With DFT-r2SCAN, we obtain for Ta2V3Cu (P63/mmc) a mass per unit volume of 11.00 g/cm3, an energy relative to the most stable decomposition products of 58 meV per atom, a cohesive energy E$_{c}$ of 5.68 eV per atom and a Fermi-level density of states of 0.81 per eV per atom.
Calculations on VOF$_{2}$ (Cc, #9) with r²SCAN+rVV10 yield a mass per unit volume of 3.67 g/cm3, an energy relative to the most stable decomposition products of 23 meV per atom and a cohesive energy E$_{c}$ of 5.40 eV per atom. In experiments on VOF2 (phase not stated), the density is 3.396 g/cm³ (293 K, pycnometry).
With DFT-r2SCAN, we obtain for NaMn2AsS (I4mm) a mass per unit volume of 3.71 g/cm3 and a cohesive energy E$_{c}$ of 3.49 eV per atom.
With DFT-r2SCAN, we obtain for BaCl$_{3}$ (P2$_{1}$/m, #11) a mass per unit volume of 3.17 g/cm3, a cohesive energy E$_{c}$ of 3.48 eV per atom and a Fermi-level density of states of 0.124 per eV per atom.
With DFT-r2SCAN, we obtain for tetragonal SrTiO3 (I4/mcm) a mass per unit volume of 5.11 g/cm3, an energy relative to the most stable decomposition products of -47 meV per atom and a cohesive energy E$_{c}$ of 6.45 eV per atom. Experiment gives SrTiO3 (Pm-3m) a density of 5.13 g/cm³ (synthetic).
Calculations on ordered Rb$_{0.5}$K$_{0.5}$NbO$_{3}$ (P4mm, #99) with DFT-r2SCAN yield a mass per unit volume of 5.05 g/cm3, an energy relative to the most stable decomposition products of 19 meV per atom and a cohesive energy E$_{c}$ of 5.88 eV per atom.
Calculations on ZnNi$_{5}$O$_{8}$ (P1, #1) with r²SCAN+U yield a mass per unit volume of 5.88 g/cm3, an energy relative to the most stable decomposition products of 28 meV per atom and a Fermi-level density of states of 0.05 per eV per atom.
With r²SCAN+rVV10, we obtain for Rb2PbSnPo4 (I-42m) a mass per unit volume of 6.97 g/cm3 and a cohesive energy E$_{c}$ of 2.85 eV per atom.
With DFT-r2SCAN, we obtain for ZrGa (I4$_{1}$/amd, #141) a mass per unit volume of 6.96 g/cm3, a cohesive energy E$_{c}$ of 4.99 eV per atom and a Fermi-level density of states of 0.473 per eV per atom.
Calculations on PbSnS2 (Pmc21) with r²SCAN+rVV10 yield a mass per unit volume of 6.42 g/cm3, an energy relative to the most stable decomposition products of -2 meV per atom and a cohesive energy E$_{c}$ of 3.78 eV per atom. When PbSnS2 (teallite, GeS type, Pnma) is measured, the density is 6.501 g/cm³ (298 K, X-ray diffraction).
Calculations on Li$_{2}$FeN$_{2}$ (Ibam, #72) (spin-restricted) with r²SCAN+rVV10 yield a mass per unit volume of 3.43 g/cm3, a cohesive energy E$_{c}$ of 3.91 eV per atom and a Fermi-level density of states of 0.611 per eV per atom.
Calculations on Na$_{4}$Mn$_{4}$P$_{3}$N (C2/m, #12) with DFT-r2SCAN yield a mass per unit volume of 3.22 g/cm3, an energy relative to the most stable decomposition products of 43 meV per atom and a cohesive energy E$_{c}$ of 3.28 eV per atom.